Within r2SCAN on a learned potential's paths, yttrium vacancy (V(Y)) diffusion in YAP (YAlO3) (ion charge: 3, path: the easiest that leads in all three directions) is found to have a migration energy for three-dimensional diffusion of 4.15 eV.
Within r2SCAN on a learned potential's paths, Cu migration by the vacancy mechanism in Cu2ZnSiS4 in Pc (charge: 1, path: the easiest that leads in all three directions) is found to have a migration energy for three-dimensional diffusion of 1.04 eV.